First-principles data

With DFT (r2SCAN), we obtain for ScZn11Al [C2/m] an elastic constant C46 of 0.1 GPa.